Calculated properties

YMgCu2 (Amm2) | r²SCAN | field gradient Vzz (Y) -3.33 ×10²¹ V/m² | field gradient's asymmetry (Y) 0.29 | field gradient Vzz (Mg) -0.42 ×10²¹ V/m² | field gradient's asymmetry (Mg) 0.22 | quadrupole coupling size (Mg) 2.03 MHz | highest NQR line (Mg) 0.602 MHz
Sc2IrAgAl4 (Amm2) | TM | density of states within about 0.2 eV of the Fermi level 0.434 states/eV per atom